Mo3B2S9 [P-62m]; r2SCAN+rVV10; density 3.91 g/cc; energy relative to the most stable decomposition products 31 meV per atom; cohesive energy 4.94 eV per atom
Ga2Lu2SrO7 [I4/mmm]; r2SCAN; density 8.20 g/cc; energy relative to the most stable decomposition products 115 meV per atom; cohesive energy 5.93 eV per atom
Au3K3Sb2 [R-3m]; r2SCAN; density 6.46 g/cc; energy relative to the most stable decomposition products -29 meV per atom; cohesive energy 2.79 eV per atom
A15 InNb3; r2SCAN; density 8.75 g/cc; energy relative to the most stable decomposition products 33 meV per atom; cohesive energy 5.48 eV per atom; D(E_F) 1.62 per eV per atom
Ni6ScLiC2 [Fm-3m]; PBE; density 6.38 g/cc; energy relative to the most stable decomposition products 53 meV per atom; cohesive energy 5.15 eV per atom; D(E_F) 1.17 per eV per atom
hafnium titanate [P21]; r2SCAN; density 7.86 g/cc; energy relative to the most stable decomposition products 70 meV per atom; cohesive energy 7.23 eV per atom [observed: HfTiO4 (Pbcn): density 7.21 g/cm³]
V2Ta2BaO11 [Cm]; r2SCAN; density 5.14 g/cc; energy relative to the most stable decomposition products -21 meV per atom; cohesive energy 6.65 eV per atom
Mg4KSb3 [R-3m]; PBE; density 3.34 g/cc; cohesive energy 2.34 eV per atom
Ge2SeS [P63mc]; r2SCAN+rVV10; density 4.74 g/cc; energy relative to the most stable decomposition products 20 meV per atom; cohesive energy 3.73 eV per atom
V4CsSb12 [Im-3]; r2SCAN; density 6.48 g/cc; energy relative to the most stable decomposition products 98 meV per atom; cohesive energy 3.06 eV per atom; D(E_F) 0.81 per eV per atom
Al2BeS4 [I-42m]; r2SCAN; density 2.36 g/cc; energy relative to the most stable decomposition products -12 meV per atom; cohesive energy 4.51 eV per atom
CaCoF6 [R-3]; r2SCAN; density 3.38 g/cc; energy relative to the most stable decomposition products -53 meV per atom; cohesive energy 4.29 eV per atom
NaSbTe2 [R-3m]; r2SCAN+rVV10; density 5.35 g/cc; energy relative to the most stable decomposition products -30 meV per atom; cohesive energy 2.77 eV per atom [observed: NaSbTe2 (cubic, Fm-3m): density 5.24 g/cm³ (X-ray density, metastable, quenched)]
NH3F8 [R3m]; optB86b-vdW; density 1.90 g/cc; energy relative to the most stable decomposition products -27 meV per atom
PtTl2BrCl3 [Amm2]; r2SCAN+rVV10; density 6.18 g/cc; energy relative to the most stable decomposition products 44 meV per atom; cohesive energy 3.22 eV per atom
tungsten disulfide [P31m]; r2SCAN+rVV10; density 7.32 g/cc; cohesive energy 5.58 eV per atom [observed: WS2 (2H, P63/mmc): density 7.732 g/cm³ (calculated from X-ray cell); WS2 (P63/mmc): cohesive energy 5.78 eV per atom]